We ran PET-OMAD-S+D3(BJ) (machine-learned potential) on zinc germanium dinitride (ZnGeN2) (P21/c, monoclinic) and found that its unit cell volume is 187.2 Å³, its number of formula units Z is 4 and its volume per atom is 11.70 Å³.

We ran PBEsol on Ni3PdZn4As4 (P-43m, cubic) and found that its volume of the conventional unit cell (12 atoms) is 182.9 Å³.

We ran PET-OMat-S (machine-learned potential) on Ni4GeSi3 (Pm, monoclinic) and found that its unit-cell volume is 99.99 Å³, its number of formula units Z is 1 and its volume per atom is 12.50 Å³.

When FePt4Pd3 (I4/mmm, tetragonal) is calculated with r²SCAN-L, the unit cell volume is 242.5 Å³, the number of formula units Z is 2 and the volume per atom is 15.15 Å³.

When Hf2SiN4 (Imma) is calculated with r2SCAN, the conventional cell volume is 646.8 Å³ and the number of atoms in the cell is 56.

When lithium aluminum disulfide (LiAlS2) (P63/mmc, hexagonal) is calculated with PET-OMat-S (machine-learned potential), the unit cell volume is 157.7 Å³, the number of formula units Z is 2 and the volume per atom is 19.72 Å³.

When Bi2NiSiS6 (I4/mcm, tetragonal) is calculated with r²SCAN+rVV10, the volume of the unit cell is 838.4 Å³ and the number of formula units Z is 4.

When rubidium tetraselenotungstate (Rb2WSe4) (Pnma, orthorhombic) is calculated with r²SCAN+rVV10, the unit cell volume (28 atoms) is 922.9 Å³.

When Mg2TiPb (C2/m) is calculated with HSE06, the unit cell volume (8 atoms) is 163.2 Å³.

We ran r²SCAN+rVV10 on MoSTe (P-6m2, hexagonal) and found that its unit cell volume (6 atoms) is 129.3 Å³ and its volume per atom is 21.55 Å³.

We ran r2SCAN on Li3BO (R-3m, rhombohedral) and found that its unit-cell volume (hexagonal axes) is 573.6 Å³ and its number of formula units Z is 12.

When L12 PdCu3 is calculated with HSE06, the unit cell volume (4 atoms) is 51.19 Å³.

When Ni7GeO16 (P-3m1, trigonal) is calculated with r²SCAN+U+rVV10, the conventional cell volume (24 atoms) is 234.5 Å³.

When AlB2P3 (P3m1, trigonal) is calculated with HSE06, the unit cell volume (Z = 1) is 85.93 Å³.

We ran MACE-MPA-0 (machine-learned potential) on Ca2RhAgN (P4/mmm, tetragonal) and found that its volume of the unit cell is 96.15 Å³ and its number of atoms in the cell is 5.

We ran HSE06 on AgCuIn2Se4 (I-4, tetragonal) and found that its cell volume (Z = 2) is 424.2 Å³ and its volume per atom is 26.51 Å³.

When CsMgI3 (P63/mmc) is calculated with r2SCAN, the cell volume (Z = 2) is 420.5 Å³ and the volume per atom is 42.05 Å³.

We ran r2SCAN on Ga4Sb3As (P3m1, trigonal) and found that its cell volume V is 218.5 Å³ and its number of atoms in the cell is 8.

When SnSi3Ge4 (P3m1, trigonal) is calculated with HSE06, the unit cell volume is 185.0 Å³ and the number of atoms in the cell is 8.

When Si3Te5S (P21/c, monoclinic) is calculated with r2SCAN, the cell volume V (Z = 4) is 1185 Å³.

When silver indium ditelluride (AgInTe2) (R-3m, rhombohedral) is calculated with PET-MAD-S 1.6 (machine-learned potential), the unit-cell volume (hexagonal axes, 12 atoms) is 327.7 Å³.

When Ru3OsTe4Se4 (C2/m, monoclinic) is calculated with r2SCAN, the unit-cell volume (24 atoms) is 504.8 Å³.

When CaCu2 (Imma) is calculated with PET-OMat-S (machine-learned potential), the cell volume V (Z = 4) is 222.6 Å³ and the volume per atom is 18.55 Å³.

We ran r2SCAN on Ag4TeS7 (P1, triclinic) and found that its unit cell volume is 272.4 Å³ and its number of formula units Z is 1.

When Ca2YRuO6 (C2/m, monoclinic) is calculated with PBEsol (remark: not the ground state), the unit-cell volume (20 atoms) is 255.0 Å³ and the volume per atom is 12.75 Å³.

We ran r²SCAN+D3(BJ) on ZnIn2GeO6 (P-3m1) and found that its volume of the unit cell is 123.8 Å³ and its number of formula units Z is 1.

We ran HSE06 on hcp Hf (P63/mmc) and found that its conventional cell volume is 45.57 Å³ and its number of atoms in the cell is 2.

We ran r2SCAN on Rb3Ca2VMo2O12 (C2/c, monoclinic) and found that its cell volume is 1404 Å³, its number of atoms in the cell is 80 and its volume per atom is 17.55 Å³.

We ran r2SCAN on Ir2Si (Pnma, orthorhombic) and found that its unit cell volume is 161.4 Å³ and its number of atoms in the cell is 12.

When Sr2AgAl (P21/m, monoclinic) is calculated with PET-OMAD-S (machine-learned potential), the unit cell volume is 252.4 Å³ and the number of atoms in the cell is 8.

When Ga2AlN3 (P3m1, trigonal) is calculated with PET-OMAD-S (machine-learned potential), the unit-cell volume is 132.9 Å³ and the number of formula units Z is 2.

We ran MACE-MPA-0 (machine-learned potential) on Hg4BiSb7 (P3m1, trigonal) and found that its unit cell volume is 382.2 Å³ and its number of atoms in the cell is 12.